Computed values

formula & space group & method & result \\
\hline
Cs$_2$CuVSe$_4$ & Fddd & r²SCAN & unit cell volume 2095 Å³; number of atoms in the cell 64 \\
CoAl$_4$ & I4/m & r²SCAN & unit cell volume 137.9 Å³; number of formula units Z 2; volume per atom 13.79 Å³ \\
Ni$_5$Cu$_3$ & Cmmm & r²SCAN & unit cell volume 173.0 Å³; number of formula units Z 2 \\
CaHfN2 & R-3m & r2SCAN+rVV10 & unit cell volume (hexagonal axes) 154.8 Å³; number of atoms in the cell 12 \\
Hf$_2$FePtSb$_2$ & I$\bar{4}$2d & r²SCAN & unit cell volume (24 atoms) 476.6 Å³ \\
Nb$_3$VRh$_4$In$_2$ & Amm2 & HSE06 & unit cell volume (Z = 2) 325.6 Å³ \\
TlLuF$_6$ & P$\bar{6}$ & r²SCAN & unit cell volume (Z = 1) 102.8 Å³ \\
ScTiCo4 & F-43m & PBEsol & unit cell volume 293.7 Å³; number of formula units Z 4 \\
ZrTi$_2$N$_3$ & P$\bar{3}$m1 & PBEsol & unit cell volume 60.75 Å³; number of formula units Z 1 \\
rhombohedral Sb2Se3 & R-3m & LDA & unit cell volume (hexagonal axes) 394.5 Å³; number of formula units Z 3 \\
VTaCO & P$\bar{6}$m2 & PBEsol & unit cell volume 46.05 Å³; number of atoms in the cell 4 \\
Ba2ZrPbO6 & Fm-3m & PBEsol & unit cell volume (40 atoms) 602.6 Å³ \\